Simulation summary

Ru3Co2Ni [P3m1] by PBEsol+DMFT → electronic specific-heat coefficient γ 60.06 mJ/(mol K²)
PdPb2 IMC by DFT-r2SCAN → reaction volume change ΔV/V_0 (elements → compound) -8.22 %, formation enthalpy ΔH_f -64.32 kJ/mol, signed distance to the convex hull of competing phases (negative if stable) -17.79 kJ/mol, Young's modulus 54.200 GPa, bulk elastic modulus 74.1 GPa, shear modulus 19.7 GPa
SrMg2MoN4 [Pmn21] by DFT-r2SCAN → constant-volume heat capacity (Cv, 50 K) 20.8 J/(mol K), constant-volume heat capacity (Cv, 100 K) 57.6 J/(mol K), constant-volume heat capacity (Cv, 200 K) 116.0 J/(mol K), constant-volume heat capacity (Cv, 298 K) 148.0 J/(mol K), constant-volume heat capacity (Cv, 600 K) 182.4 J/(mol K), constant-volume heat capacity (Cv, 1000 K) 192.8 J/(mol K)
La6Sb3AsP2 [C2/m] by r2SCAN+rVV10 → formation energy relative to the convex hull 26 meV per atom, energy of cohesion 5.31 eV atom⁻¹, density of states at the Fermi level 0.07 per eV per atom, band value of the electronic specific heat coefficient 2.0 mJ/(mol K²), mass density 5.89 g/cc, formation energy per atom including spin-orbit coupling -1.650 eV atom⁻¹